1. ordered AlSb0.5As0.5 (I-42d), Sb_As defect, in the growth that favours it most: r2SCAN+rVV10 with HSE06 band edges defect formation energy with EF halfway between the VBM and CBM 0.17 eV
2. stannite-type CZTS, Zn_Cu defect, in the growth that favours it most: r2SCAN with HSE06 band edges defect formation energy with EF halfway between the VBM and CBM 0.39 eV
3. AgCuS (Pnma), Co on Cu's site, in the growth that favours it most: r2SCAN with HSE06 band edges defect formation energy with EF halfway between the VBM and CBM 1.18 eV
4. Ge3N4 (P31c), interstitial N, in equilibrium with the phases into which the crystal would decompose: r2SCAN with HSE06 band edges (remark: further charges may be stable) defect formation energy with EF halfway between the VBM and CBM 4.17 eV